| Formula | Symmetry | Functional | Result |
|---|---|---|---|
| IrSiGe | Pmn21 | HSE12 | volume of the conventional unit cell 96.28 Å³; number of formula units Z 2 |
| PdIn | R-3m | DFT (PBEsol) | volume of the conventional unit cell (hexagonal axes) 102.9 Å³; number of atoms in the cell 6 |
| Na2MnSnO4 | Pmn21 | PBE+U | volume of the conventional unit cell 252.2 Å³; number of formula units Z 2 |
| WSSe | Cm | PET-MAD-S 1.6+D3(BJ) (machine-learned potential) | volume of the conventional unit cell 231.0 Å³; number of formula units Z 4 |
| Al4P3As | Amm2 | DFT (PBEsol) | volume of the conventional unit cell 337.8 Å³; number of formula units Z 2 |
| Hf4CuInC2 | P-6m2 | r2SCAN meta-GGA | volume of the conventional unit cell 131.7 Å³; number of formula units Z 1; volume per atom 16.46 Å³ |
| ZnCr2O4 | Fd-3m | PBEsol, at 300 K with vibrations, on the crystal relaxed again in that | volume of the conventional unit cell (Z = 8) 569.5 Å³; volume per atom 10.17 Å³ |
| chalcopyrite AgAlSe2 | - | r2SCAN meta-GGA | volume of the conventional unit cell 393.1 Å³; number of formula units Z 4 |
| BaMoO4 | I41/amd | r²SCAN+rVV10 | volume of the conventional unit cell (24 atoms) 451.7 Å³ |
| ScIn3O3 | C2/m | r2SCAN meta-GGA | volume of the conventional unit cell 2359 Å³; number of atoms in the cell 140 |
| NaLi2WO3F3 | R3 | DFT (PBEsol) | volume of the conventional unit cell (hexagonal axes, Z = 3) 339.4 Å³ |
| Nb5Co | P4/mmm | r2SCAN meta-GGA | volume of the conventional unit cell 100.1 Å³; number of atoms in the cell 6; volume per atom 16.69 Å³ |
| CdZnO2 | P3m1 | DFT (PBEsol) | volume of the conventional unit cell 167.3 Å³; number of formula units Z 3; volume per atom 13.95 Å³ |
| KTlTe2 | I4/mcm | r²SCAN+rVV10 | volume of the conventional unit cell 548.5 Å³; number of formula units Z 4; volume per atom 34.28 Å³ |
| rock salt LaSb | - | PET-OMAD-S (machine-learned potential) | volume of the conventional unit cell 273.1 Å³; number of formula units Z 4 |
| KBaCu2Te4 | I4mm | r2SCAN meta-GGA | volume of the conventional unit cell 472.3 Å³; number of formula units Z 2 |
| BiPbAsI2 | P-6m2 | optB88-vdW | volume of the conventional unit cell 232.5 Å³; number of formula units Z 1; volume per atom 46.51 Å³ |
| Ca4As2HBr | R-3m | DFT (PBEsol) | volume of the conventional unit cell (hexagonal axes, Z = 3) 587.0 Å³; volume per atom 24.46 Å³ |
| Sr2BiFeO6 | I4/m | r²SCAN+U | volume of the conventional unit cell (20 atoms) 264.6 Å³; volume per atom 13.23 Å³ |
| ZrSSe | P3m1 | PBE+D3(BJ) | volume of the conventional unit cell 69.27 Å³; number of formula units Z 1 |
| BaSrH3NO6 | P-6 | rSCAN | volume of the conventional unit cell 145.9 Å³; number of formula units Z 1; volume per atom 12.16 Å³ |
| HfScNi4Si4 | Cmmm | DFT (PBEsol) | volume of the conventional unit cell (Z = 2) 267.5 Å³ |
| Tl2TiF6 | P-3m1 | HSE06 hybrid DFT | volume of the conventional unit cell (9 atoms) 155.5 Å³ |
| RuAu2Al2 | I4/mmm | r2SCAN meta-GGA | volume of the conventional unit cell 150.0 Å³; number of formula units Z 2; volume per atom 15.00 Å³ |
| MoWGe2Si2 | C2/m | DFT (PBEsol) | volume of the conventional unit cell 169.0 Å³; number of formula units Z 2 |
| BNH | Cm | r²SCAN+rVV10 | volume of the conventional unit cell 106.2 Å³; number of atoms in the cell 12 |
| A-type La2O3 | - | r²SCAN+rVV10 | volume of the conventional unit cell (5 atoms) 81.20 Å³ |
| AuCl | I41/amd | DFT (PBEsol) | volume of the conventional unit cell (Z = 8) 394.0 Å³ |
| 1T-PtSe2 | - | PBE+D3(BJ) | volume of the conventional unit cell (Z = 1) 59.40 Å³ |
| SrSeO3 | P213 | DFT (PBE) | volume of the conventional unit cell (20 atoms) 347.8 Å³ |
| GaAlSb2 | P21/m | DFT (PBEsol) | volume of the conventional unit cell 234.4 Å³; number of formula units Z 2; volume per atom 29.30 Å³ |
| CaWO4 | I41/amd | r²SCAN0 | volume of the conventional unit cell 357.1 Å³; number of formula units Z 4; volume per atom 14.88 Å³ |